At the r²SCAN shifted to the HSE06 gap level, Mg₂TeS₄ (Fdd2) shows a calculated onset above band gap of 0.28 eV, an onset of direct absorption at 10 per μm of 2.16 eV, a direct absorption at 589 nm of 6.6 per μm and an efficiency of an ideal solar cell 0.5 μm thick by direct absorption of 19.4 %.
At the r²SCAN+rVV10 level, CsAl(NH₂)₄ (P4/n) (remark: without LO-TO splitting) shows a highest zone-center phonon of 3561 cm-1.
According to DFT (r2SCAN), MgAg₃Ga₃ (R3̄) has an electrons per atom (filled shells, Ag 4d) of 9.8, a band centre from the Fermi level (filled shells, Ag 4d) of -5.61 eV, an electrons per atom (filled shells, Ga 4s) of 1.3, a band centre from the Fermi level (filled shells, Ga 4s) of -6.50 eV, an electrons per atom (filled shells, Ga 4p) of 2.5 and a band centre from the Fermi level (filled shells, Ga 4p) of -3.21 eV.
At the r²SCAN+rVV10 level, Ag₂MnGaSe₄ (I4̄) shows a vibrational free energy (50 K) of 23 meV/atom, a vibrational free energy (100 K) of 17 meV/atom, a vibrational free energy (200 K) of -10 meV/atom, a vibrational free energy (298 K) of -48 meV/atom, a vibrational free energy (600 K) of -208 meV/atom and a vibrational free energy (1000 K) of -479 meV/atom.